Simulation summary

[GGA-PBEsol] RbAsS3 (Immm): conduction-band effective mass = 0.71 m₀
[r²SCAN] intermetallic W4Mo5(100) slab (I4/mmm), outermost layer 3 Mo, subsurface W2Mo and, on the other side, outermost layer W2Mo, subsurface W2Mo: γ_avg = 3.81 J/m2, average isotropic surface stress (positive = tensile) = 2.7 N/m
[r²SCAN] Cu2GaBS4(102) slab (I-4), outermost layer S, subsurface Cu2GaBS2, from the bulk band edges: CBM depth below vacuum = 3.26 eV
[r²SCAN] LiCaAs (Pnma), at 600 K: median mean free path of heat carriers = 11 nm, median vg of heat-carrying phonons = 2.8 km s⁻¹, median relaxation time τ of the heat carriers = 3.9 ps
[r2SCAN+rVV10] lanthanum aluminum telluride La5Al2Te2 (Cmce): closest Al–Al contact distance = 2.72 angstrom, minimum lanthanum–aluminum bond distance d_min = 3.26 angstrom, minimum lanthanum–tellurium bond distance d_min = 3.32 angstrom
[LDA] Sc2Ti2O7 (Fd-3m) (remark: doubtful: it includes the strain energy of another functional's geometry): ΔEf = -3.55 eV/atom
[SevenNet-l3i5 (machine-learned potential)] lithium vanadium telluride LiVTe2 (P-3m1): average volume per atom = 23.5 A^3/atom
[r²SCAN] intermetallic V5Ga3 (I4/mcm): stiffness matrix element C11 = 290 GPa, stiffness matrix element C12 = 53.2 GPa, stiffness matrix element C13 = 61.6 GPa, stiffness matrix element C33 = 257 GPa, stiffness matrix element C44 = 71.8 GPa, stiffness matrix element C66 = 106 GPa
[optB88-vdW] La2B2O4SeS (Cm): calculated minimum direct energy gap = 2.913 eV
[r²SCAN] intermetallic YGa2 (P6/mmm), neutral missing Ga atom, Ga-rich: formation energy without structural relaxation = 2.19 eV
[r²SCAN] BeO_x-layered amorphous SiO2/largely crystalline HfO2 stack at a cation areal density of 3.6×10¹⁴ cm⁻² (remark: a learned potential made the glass; this method failed its lab check): ΔVT = 0.007 V, thickness increase = 0.597 angstrom, energy difference ΔE per cation relative to the parent oxide crystal = 0.606 eV
[r2SCAN+U+rVV10, without spin-orbit coupling, averaged at 300 K, over all directions] nickel dioxide (Pnma): avg. mh* = 2.87 m₀
[r²SCAN] L21 Ni2TaGa: pressure coefficient dω/dp of the highest optical phonon = 2.1 cm-1/GPa, mode Grüneisen parameter of the highest-frequency phonon = 2.29, minimum of −∂ln ωi/∂ln V over modes with ωi ≥ 50 cm-1 = 2.22, bulk modulus B = 214 GPa
[r²SCAN] indium gallium nitride InGaN2 (Pmc2_1): thermal expansion coefficient along the a axis at room temperature = 4.7 10⁻⁶/K, αb (300 K) = 4.3 10⁻⁶/K, c-axis CTE at room temperature = 3.3 10⁻⁶/K
[r²SCAN] intermetallic Cu3Al (I4/mmm): stiffness matrix element C11 = 163 GPa, stiffness matrix element C12 = 150 GPa, stiffness matrix element C13 = 140 GPa, stiffness matrix element C33 = 175 GPa, stiffness matrix element C44 = 93.8 GPa, stiffness matrix element C66 = 110 GPa
[r²SCAN] Ca12MgZn5 (Immm): closest Zn–Zn contact distance = 2.53 angstrom, minimum calcium–zinc bond distance d_min = 3.07 angstrom, minimum calcium–magnesium bond distance d_min = 3.56 angstrom
[r2SCAN+rVV10] C13H17NO3SSe2 (P-1): electron effective mass for density of states calculations = 4.9 m₀, conduction band effective density of states Nc at room temperature = 2.8e+20 cm^-3, energy separation between the two lowest conduction bands = 0.01 eV, DOS effective mass m*_DOS (holes) = 15 m₀, Nv at room temperature = 1.4e+21 cm^-3, energy separation ΔE to the next valence band = 0.16 eV
[HSE] intermetallic BaMg6In2 (P4/mmm): calculated bandgap energy = 0.00 eV
[r²SCAN] ZnGa2SeS3 (P1), at 300 K: a-axis lattice thermal conductivity of a single 100 nm grain = 4.5 W/m-K, lattice thermal conductivity κL of an individual 100 nm crystallite along the b axis = 4.6 W/m-K, κL ∥ c (within one 100 nm grain) = 5.7 W/m-K
[r²SCAN] zirconium nitride Zr4N5 (I4/m), (130) facet: surface energy per unit area = 1.21 J/m2
[G0W0@r2SCAN (with r2SCAN's spin-orbit coupling added)] BaTeSe2 (P-42_1m): calculated lowest direct G₀W₀ quasiparticle gap including SOC = 2.06 eV, smallest vertical gap minus band gap by single-shot GW including spin-orbit effects = 0.00 eV
[r²SCAN] intermetallic MgZrIr (Pnma): imaginary dielectric function ε2 (interband only) at 0.5 eV = 55, imaginary dielectric function ε2 (interband only) at 0.75 eV = 27, imaginary dielectric function ε2 (interband only) at 1 eV = 22, imaginary dielectric function ε2 (interband only) at 1.25 eV = 21, imaginary dielectric function ε2 (interband only) at 1.5 eV = 20, imaginary dielectric function ε2 (interband only) at 2 eV = 20
[GGA-PBEsol] BaRhO6I (P312): calculated bandgap energy = 1.30 eV
[r²SCAN] intermetallic BaIrCu2 (R-3m): absorption cross section per particle volume (C_abs/V) for a small sphere immersed in water, 400 to 700 nm = 15 μm²/μm³, absorption cross section per particle volume (C_abs/V) for a small sphere immersed in water, 700 to 1350 nm = 5.0 μm²/μm³